Compound  Symmetry  Case  Functional  Remark  Result
rhombohedral Hf6O  #148  -  r²SCAN  -  E_form -0.87 eV per atom
trigonal potassium silicide (KSi)  #156  -  MN15-L  -  electronic DOS in a window of about ±0.2 eV centered on the Fermi energy 0.394 states/eV per atom; mean magnitude of the group velocity on the Fermi surface 3.339 10⁵ m/s
YNiAl3  Pnma  +1.5% uniaxial strain along [010]  PET-OMAD-S (machine-learned potential)  -  average volume per atom 17.2 Å³ per atom
triclinic MnH2I5  #1  -  r2SCAN+U+rVV10  -  theoretical minimum vertical gap between the valence and conduction bands 0.49 eV; theoretical E_g^SOC 0.13 eV
monoclinic LaYCo2Ge2C  #8  -  r²SCAN  -  average volume per atom 17.2 Å³ per atom
C14 TaV2  -  -  r²SCAN  -  Ta 5d projected DOS at the Fermi level (states/eV per Ta atom) 0.39; V 3d projected DOS at the Fermi level (states/eV per V atom) 0.73
tetragonal Mg3TiIr4  #123  -  r²SCAN  -  optical reflectivity R at 450 nm 53 %; optical reflectivity R at 550 nm 58 %; optical reflectivity R at 633 nm 53 %; optical reflectivity R at 650 nm 52 %
orthorhombic Sr2Bi3  #71  -  r2SCAN+rVV10  -  volume-normalised absorption cross-section of a small spherical particle in water over 400–700 nm 12 μm²/μm³; volume-normalised absorption cross-section of a small spherical particle in water over 700–1350 nm 3.4 μm²/μm³
tetragonal ScRuIr2B  #123  -  r²SCAN  -  quadrupole asymmetry parameter for boron 0.00
monoclinic AgBi5Nb4O18  #8  -  r²SCAN  -  G 49.6 GPa; Young's modulus 119 GPa; Poisson coefficient 0.20; crystallographic density D_x 7.87 g cm⁻³; hydrostatic bulk modulus 65.5 GPa; elastic anisotropy (universal index) 0.35
CaCuGe2O6  C2/c  -  r2SCAN+U  -  θ_CW 1.8 K
La2MnNi4Ge3  P-4m2  -  r²SCAN  metallic, and in good metals electrons carry most of the heat  Pugh's ratio B/G 2.71; P-wave velocity V_P 4.75 km s⁻¹; shear wave velocity 2.36 km s⁻¹; average speed of sound 2.65 km s⁻¹; Θ_D 307 K; κ_ph,min 0.79 W/(m·K)
tetragonal MnO2(110) on a cubic AlAs(110) substrate  -  -  r2SCAN+rVV10 with HSE06 band edges  -  valence band offset (MnO2 relative to AlAs) -0.644 eV; conduction band offset (MnO2 relative to AlAs) -0.849 eV
tetragonal MgPtZn2  #139  -  r²SCAN  -  plasma frequency along the a axis 7.3 eV; c-axis plasma frequency 5.4 eV
triclinic IrP3O9  #2  -  r²SCAN  -  E_above_hull 0.0 meV/atom; atomisation energy per atom 5.24 eV per atom; crystallographic density D_x 3.93 g cm⁻³; heat of formation with spin-orbit effects included -1.949 eV per atom
P63/mmc Tb(0001) on P42/mnm SnO2(100)  -  -  r2SCAN+rVV10  this method failed a lab check: work of separation  work of separation per unit area 5.22 J m-2
CuGaSiSe4  I-4  -  r²SCAN  -  powder SHG coefficient 37.8 pm/V; maximum SHG coefficient d for parallel pump and harmonic polarizations 51.7 pm/V; Miller's rule coefficient Δ 0.141 pm/V
Ti2Nb4Mo8AlAg  C2/m  +1.6% uniaxial strain along [100], other dimensions held  HSE  -  theoretical band gap E_g 0.00 eV
rhombohedral Rb3KTl4Cl8  #166  -  r2SCAN+rVV10  -  u_rms,∥c(Rb, 298 K) 0.184 Å; rms vibrational amplitude of rubidium in a direction perpendicular to c at 298 K 0.170 Å; u_rms,∥c(K, 298 K) 0.184 Å; rms vibrational amplitude of potassium in a direction perpendicular to c at 298 K 0.172 Å; u_rms,∥c(Tl, 298 K) 0.174 Å; rms vibrational amplitude of thallium in a direction perpendicular to c at 298 K 0.186 Å
monoclinic Y4BiPTe2  #10  -  r2SCAN+rVV10  -  Drude plasma frequency 3.37 eV; √⟨v_F²⟩ 5.47 ×10⁵ m/s; bulk resistivity × electron mean free path 24.9 ×10⁻¹⁶ Ω m²; smallest principal plasma frequency 2.93 eV; largest principal value of ω_p 3.75 eV; electrical resistivity times electron mean free path (ρ·λ) for transport along the best axis 20.2 ×10⁻¹⁶ Ω m²
monoclinic AlMoO3  #15  -  r2SCAN+U  -  total magnetic moment per atom 0.00 μB/atom
monoclinic Y2NiSi  #11  -  r²SCAN  -  average volume per atom 21.4 Å³ per atom
C15 PrFe2  Fd-3m  -  r²SCAN  -  magnetic moment at the praseodymium sites with 4f moments omitted -0.48 μ_B; magnetic moment at the iron sites with 4f moments omitted 2.67 μ_B
trigonal AcNpTiO6  #149  -  r2SCAN+U  -  E_above_hull 69 meV/atom; crystallographic density D_x 7.34 g cm⁻³